First-principles data

rVV10 run on GaIn3S2Se2 [R3m], +3% axial strain in the [11-20] direction finished: minimum optical phonon frequency ω_min at the Γ point (imaginary modes negative) = 19.19 cm⁻¹
DFT-r2SCAN run on wurtzite CdS [P63mc], -0.75% uniaxial strain along [1-100] finished: minimum optical phonon frequency ω_min at the Γ point (imaginary modes negative) = 41.79 cm⁻¹
DFT-r2SCAN run on GeInSb [P213] finished: minimum optical phonon frequency ω_min at the Γ point (imaginary modes negative) = 18.69 cm⁻¹
r2SCAN+D3(BJ) run on magnesium telluride MgTe [R-3m], -3% axial strain in the [11-20] direction finished: minimum optical phonon frequency ω_min at the Γ point (imaginary modes negative) = 62.69 cm⁻¹, isotropic average of the lattice thermal conductivity tensor at room temperature = 6.967 W m⁻¹ K⁻¹, lattice thermal conductivity perpendicular to the c axis at room temperature = 9.667 W m⁻¹ K⁻¹, phonon thermal conductivity along the c-axis at room temperature = 1.568 W m⁻¹ K⁻¹, directionally averaged lattice thermal conductivity at room temperature without isotope scattering = 7.165 W m⁻¹ K⁻¹
DFT-PBEsol run on HfTa3Ga4Sb4 [I4mm] finished: minimum optical phonon frequency ω_min at the Γ point (imaginary modes negative) = 76.02 cm⁻¹
DFT-r2SCAN run on AsCa4OSb [I4mm], (100) biaxial strain, ε = +0.8% finished: minimum optical phonon frequency ω_min at the Γ point (imaginary modes negative) = 89.26 cm⁻¹
DFT-r2SCAN run on MgO6TeZr [P312], (11-20) biaxial strain, ε = +2% finished: minimum optical phonon frequency ω_min at the Γ point (imaginary modes negative) = 58.84 cm⁻¹
DFT-r2SCAN run on intermetallic Sr2PtPd3 [R-3m], (10-10) biaxial strain, ε = +0.8% finished: minimum optical phonon frequency ω_min at the Γ point (imaginary modes negative) = 77.42 cm⁻¹
DFT-PBEsol run on intermetallic W2Nb5 [R-3m] finished: minimum optical phonon frequency ω_min at the Γ point (imaginary modes negative) = 127.9 cm⁻¹
DFT-r2SCAN run on barium magnesium hafnium selenide BaMgHfSe4 [P4/nbm] finished: minimum optical phonon frequency ω_min at the Γ point (imaginary modes negative) = 35.14 cm⁻¹, average ε_∞ = 4.495, n_∞ (orientational average) = 2.120, Δn (n_e − n_o) = -0.045
GFN1-xTB (tight binding) run on CGe3HfSi3 [R3m] finished: minimum optical phonon frequency ω_min at the Γ point (imaginary modes negative) = 38.03 cm⁻¹
DFT-PBEsol run on tin tantalum fluoride SnTaF6 [Fm-3m], with the lattice vectors of FeTaF6 finished: minimum optical phonon frequency ω_min at the Γ point (imaginary modes negative) = -194.8 cm⁻¹
DFT-PBEsol run on MgCd4S5 [R3m], -2.4% biaxial strain in the (11-20) plane finished: minimum optical phonon frequency ω_min at the Γ point (imaginary modes negative) = 27.81 cm⁻¹
DFT-HSE06 run on BeHgS2Se2Zn2 [P2], under +4.5% shear between [001] and [010] finished: minimum optical phonon frequency ω_min at the Γ point (imaginary modes negative) = 50.05 cm⁻¹
r2SCAN+D3(BJ) run on C5H5Br5 [P21/c], at a pressure of 4 GPa finished: minimum optical phonon frequency ω_min at the Γ point (imaginary modes negative) = 41.46 cm⁻¹
DFT-HSE06 run on NSi3 [P6322] finished: minimum optical phonon frequency ω_min at the Γ point (imaginary modes negative) = -531.3 cm⁻¹